First-principles data

Q: What does DFT-r2SCAN give for the (011) surface of Y3Cu11 (Immm) (remark: on (011), C next to Y, H to Cu and Y)?
A: The CH$_4$ dissociation barrier relative to the adsorbed molecule at the r2SCAN level is 1.19 eV, the r2SCAN CH$_4$(g) dissociative chemisorption barrier is 1.027 eV and the E$_{TS}$ for CH$_4$ dissociation in r2SCAN is 1.03 eV.